DFT results

At the r²SCAN level, monoclinic Pt2La3Ge4 [C2/m] shows a 5d-projected electron count per La site in the occupied bands of 2.1, a centroid of the occupied La 5d PDOS (EF = 0) of -2.52 eV, a 4f-projected electron count per La site in the occupied bands of 0.2, a centroid of the occupied La 4f PDOS (EF = 0) of -1.84 eV, a 5d-projected electron count per Pt site in the occupied bands of 8.9 and a centroid of the occupied Pt 5d PDOS (EF = 0) of -3.72 eV.
According to r²SCAN+rVV10, triclinic C5H5NICl [P-1] has a B/G of 2.97, a longitudinal wave speed cL of 2.65 km/s, a transverse sound velocity of 1.28 km/s, a Debye sound velocity vD of 1.43 km/s, a Debye characteristic temperature of 178 K and a minimum lattice thermal conductivity of 0.50 W m-1 K-1.
At the PBE0 level, the S_O–Li_i pair in m-HfO2 (remark: a level of S_O–Li_i may be missing) shows a binding energy Eb (S_O^{2+} + Li_i^{+} -> (S_O–Li_i)^{3+}, positive if bound) of -0.24 eV and a binding energy Eb (S_O^{0} + Li_i^{+} -> (S_O–Li_i)^{+}, positive if bound) of 0.08 eV.
At the r²SCAN+DMFT at 600 K with a fixed double counting, paramagnetic level, hexagonal MnEr6Te2 [P-62m] (remark: 4f levels left out; 4f moments left out) shows a charge gap of the paramagnetic DMFT solution of 0.0 eV, a correlation-induced mass enhancement calculated with DMFT of 1.30, a Sommerfeld parameter γ per f.u. in dynamical mean-field theory (DMFT) of 24.8 mJ/(mol K²), a largest single-axis instantaneous local moment from dynamical mean-field theory of 2.37 Bohr magnetons and a largest long-lived local moment along one axis in paramagnetic DMFT of 1.10 Bohr magnetons.